First-principles data

Formula	Space group	Case	Method	Calculated band gap Eg [eV]	experimental value
hexagonal mercury sulfide HgS	P63/mmc, no. 194	-	LAK	0.0	HgS (P3121): band gap = 2.0 eV (red form)
Mg3ZnO4	P4/mmm	-2.4% uniaxial strain along [001]	HSE06@PBE	4.5	-